Task: estimate the r²SCAN with HSE06 band edges result for a MgCu₂/AlGaN₂(0001̄) Schottky junction (remark: this method failed its lab check).
Answer: n-type SBH 2.19 eV and p-type SBH 1.99 eV